Calculated properties

Task: estimate the r²SCAN+rVV10 result for LiGa2SnBr5 (space group Cmc21).
Answer: Br 4p orbital occupancy per atom 5.4 and bromine 4p band centre (filled states only, valence band top at zero) -2.38 eV